DFT results

MN15-L predicts that W₂Pt₂AlCu in P4mm (m/n superlattice, m = 1, n = 1) has a calculated band gap of 0.00 eV.